{"compound": "P9Se4S2", "space_group": "No. 2", "method": "r2SCAN", "cell volume (15 atoms) [Å³]": 332.6}
{"compound": "Co2NiSi6", "space_group": "P-3m1", "method": "PET-MAD-S 1.6 (machine-learned potential)", "cell volume V [Å³]": 113.4, "number of atoms in the cell": 9, "volume per atom [Å³]": 12.60}
{"compound": "NbCrYO7", "space_group": "No. 2", "method": "r2SCAN+rVV10", "unit-cell volume [Å³]": 285.2, "number of atoms in the cell": 20}
{"compound": "Al5MoNbTi", "space_group": "No. 123", "method": "HSEsol", "cell volume V [Å³]": 123.4, "number of atoms in the cell": 8, "volume per atom [Å³]": 15.43}
{"compound": "CuSbTe2", "space_group": "No. 62", "method": "r2SCAN+rVV10", "unit cell volume [Å³]": 457.3, "number of atoms in the cell": 16}
{"compound": "Bi3Ni13As12", "space_group": "No. 166", "method": "r2SCAN", "unit-cell volume (hexagonal axes, Z = 3) [Å³]": 1328}
{"compound": "CuCaO2", "space_group": "No. 65", "method": "HISS", "unit cell volume (Z = 4) [Å³]": 185.6}
{"compound": "CuNb2Se4", "space_group": "P3m1", "method": "r2SCAN+D4", "volume of the conventional unit cell [Å³]": 142.9, "number of atoms in the cell": 7}
{"compound": "sphalerite ZnTe", "method": "optB88-vdW", "conventional cell volume (Z = 4) [Å³]": 239.8}
{"compound": "InAgAu4", "space_group": "No. 12", "method": "rev-vdW-DF2", "conventional cell volume [Å³]": 217.2, "number of formula units Z": 2}
{"compound": "Hg3CdSe2STe", "space_group": "No. 8", "method": "r2SCAN", "cell volume (16 atoms) [Å³]": 478.4, "volume per atom [Å³]": 29.90}
{"compound": "Gd2Ru3Sn9", "space_group": "Cmcm", "method": "PBE+U", "unit cell volume [Å³]": 1257, "number of formula units Z": 4}
{"compound": "Pt2RhNb", "space_group": "No. 123", "method": "r2SCAN", "volume of the unit cell [Å³]": 60.96, "number of atoms in the cell": 4, "volume per atom [Å³]": 15.24}
{"compound": "PtNaKH4", "space_group": "No. 47", "method": "HSE06", "unit cell volume [Å³]": 108.2, "number of atoms in the cell": 7, "volume per atom [Å³]": 15.46}
{"compound": "MnFeSbO6", "space_group": "P312", "method": "r2SCAN+U", "cell volume (Z = 1) [Å³]": 94.05}
{"compound": "TaN", "space_group": "P-6", "method": "r2SCAN", "cell volume V [Å³]": 154.7, "number of atoms in the cell": 14}